formula  space group  case  functional  remark  result  experiment
Au1 Fe1 Pt2  P4/mmm  -  r2SCAN  -  nearest neighbours (Fe–Pt) 2.62 Å; nearest neighbours (Au–Au) 2.85 Å  -
I1 Lu1 Se1  Pmmn  -  r²SCAN+rVV10  -  electron mass within layers 0.52 m_e; electron density of states mass 0.85 m_e; effective density of conduction states at 300 K 2e+19 per cm³; distance to the next conduction band 0.00 eV; hole mass 0.62 m_e; hole mass within layers 0.48 m_e  -
C<sub>4</sub>H<sub>5</sub>N<sub>3</sub>O<sub>2</sub>  P1  external pressure of 4.5 GPa  r²SCAN+D3(BJ)  without LO-TO splitting  highest zone-center phonon frequency 3272 cm-1  -
AgAu6Al2  Amm2  -  r2SCAN  -  nearest neighbours (Au–Al) 2.53 Å; nearest neighbours (Ag–Au) 2.84 Å  -
RbHoSe<sub>2</sub>(10-14)/AlPO<sub>4</sub>(10-10) stack  -  -  r²SCAN+rVV10 with HSE06 band edges  4f levels left out  valence offset (film less substrate) 3.85 eV; conduction offset (film less substrate) -1.43 eV  -
zavaritskite (BiOF)  P4/nmm  -  r²SCAN shifted to the HSE06 gap with spin–orbit coupling  -  refractive index at long wavelengths 2.18; electronic permittivity 4.73; refractive index at 589 nm 2.24; birefringence at long wavelengths 0.119; birefringence at 589 nm 0.135; Abbe number 24  refractive index 2.213 (zavaritskite, at 589 nm)
Ni<sub>3</sub>(SeO<sub>3</sub>)<sub>3</sub>·H<sub>2</sub>O  P-1  -  r²SCAN+U shifted to the HSE06 gap  -  refractive index at long wavelengths 1.86; electronic permittivity 3.45; refractive index at 589 nm 1.89; birefringence at long wavelengths 0.061; birefringence at 589 nm 0.065; Abbe number 34  -
GaRhF6  R-3  -  PBEsol  -  mean electron effective mass 2.78 m_e  -
Cu2HgSiTe3Se  Cm  -  r²SCAN+rVV10  -  vibrational free energy (50 K) 25 meV/atom; vibrational free energy (100 K) 18 meV/atom; vibrational free energy (200 K) -8 meV/atom; vibrational free energy (298 K) -45 meV/atom; vibrational free energy (600 K) -203 meV/atom; vibrational free energy (1000 K) -471 meV/atom  -
Mg1 Rh1 Sn3  C2/m  -  r2SCAN  -  states at the Fermi level 0.31 per eV per atom  -
Mg4 Pd5 Ta1  P4/mmm  -  r2SCAN  -  volume 15.7 Å³/atom  -
S3 Se1 Sn2  C2  Sb-for-S substitution (site 2 of 2), substitution level 1/18  mBJ  -  calculated widest gap near the Fermi level 1.634 eV; calculated gap between filled and empty levels 1.634 eV  -